DFT results

Within r2SCAN+rVV10, BSeF (No. 156) (temp. 300 K) is found to have a frequency below which heat is carried in 100 nm grains (50%) of 92 cm-1 and a frequency below which heat is carried in 100 nm grains (90%) of 172 cm-1.

Ni5O8 (No. 166) (temp. 600 K) was studied in r2SCAN+U, where its frequency below which heat is carried in 100 nm grains (50%) equals 130 cm-1 and its frequency below which heat is carried in 100 nm grains (90%) equals 361 cm-1.

Within r2SCAN+rVV10, Ca5MgSe6 (No. 12) (temp. 600 K) is found to have a frequency below which heat is carried in 100 nm grains (50%) of 75 cm-1 and a frequency below which heat is carried in 100 nm grains (90%) of 135 cm-1.

Within r²SCAN, CuInCr4S8 (F-43m) (at 600 K) is found to have a frequency below which heat is carried in 100 nm grains (50%) of 68 cm-1 and a frequency below which heat is carried in 100 nm grains (90%) of 168 cm-1.